DFT results

HSE06 + SOC gives monoclinic BaAg<sub>2</sub>SiSe<sub>2</sub>S<sub>2</sub> (C2, monoclinic) a undoped Seebeck coefficient (900 K) of -200 μV/K.